Crystal & Functional & Remark & Result \\
\hline
TiO₂(100) [P4₂/mnm]/cubic SrZrO₃(100) junction & r2SCAN+rVV10 & - & work of separation 1.47 J/m²; shortest distance across 1.92 Å; interface dipole 2.46 eV \\
marcasite-type NiSb₂(010)/fcc Au(111) junction & r2SCAN+rVV10 & - & work of separation 1.56 J/m²; shortest distance across 2.66 Å; contact potential -0.505 eV \\
I4/mmm CaO2(001) on P63mc GaN(10-10) & r2SCAN+rVV10 & - & work of separation 0.88 J/m²; shortest distance across 2.46 Å; interface dipole -0.69 eV \\
cubic CdSe(110)/orthorhombic YF₃(010) junction & r2SCAN+rVV10 & - & work of separation 0.41 J/m²; shortest distance across 2.47 Å; interface dipole 0.16 eV \\
P21/m TaSe3(10-1) on Fm-3m TaN(100) & r2SCAN+rVV10 & - & work of separation 0.910 J/m²; shortest distance across 2.54 Å; contact potential 2.08 eV \\
rhombohedral MoB₂(101̄4)/rhombohedral KLaO₂(101̄4) junction & r2SCAN+rVV10 & this method failed a lab check: work of separation & work of separation 1.20 J/m² \\
P4/mmm SrNb4O6(001) on Ibam SiSe2(010) & r2SCAN+rVV10 & this method failed a lab check: work of separation & work of separation 0.602 J/m² \\
tetragonal Ta₂Si(101)/trigonal Sm₂O₂Se(011̄1) junction & r2SCAN+rVV10 & this method failed a lab check: work of separation & work of separation 1.56 J/m² \\